When trigonal In2V4CO (#164) is calculated with HSE06, the conventional cell volume is 107.1 Å³ and the number of atoms in the cell is 8.

We ran r²SCAN on orthorhombic In3ScO6 (#73) and found that its conventional cell volume (80 atoms) is 1026 Å³.

We ran r²SCAN on cubic TlHo (#221) and found that its conventional cell volume is 52.98 Å³ and its number of formula units Z is 1.

We ran r²SCAN on chalcopyrite SnZnSb2 and found that its conventional cell volume (Z = 4) is 504.3 Å³ and its volume per atom is 31.52 Å³.

We ran r²SCAN on orthorhombic Pd4GeSi (#62) and found that its conventional cell volume is 351.1 Å³ and its number of formula units Z is 4.

When Sc2ZrFe (Cmcm) is calculated with PBEsol, the conventional cell volume is 309.0 Å³ and the number of formula units Z is 4.

We ran r2SCAN+rVV10 on rhombohedral IrBiO3 (#148) and found that its conventional cell volume (hexagonal axes, Z = 6) is 425.7 Å³.

We ran PET-OMAD-S (machine-learned potential) on fluorite MgF2 (#225) and found that its conventional cell volume is 120.1 Å³ and its number of formula units Z is 4.

We ran SevenNet-l3i5 (machine-learned potential) on tetragonal WK2Br2Cl4 (#139) and found that its conventional cell volume (Z = 2) is 543.1 Å³.

When RhPb2 (I4/mcm) is calculated with r2SCAN+rVV10, the conventional cell volume is 262.2 Å³ and the number of atoms in the cell is 12.

We ran r2SCAN+rVV10 on monoclinic SnMgLa2Te6 (#12) and found that its conventional cell volume is 631.4 Å³, its number of formula units Z is 2 and its volume per atom is 31.57 Å³.

When monoclinic Au2ClF3 (#5) is calculated with rVV10, the conventional cell volume is 214.0 Å³ and the number of formula units Z is 2.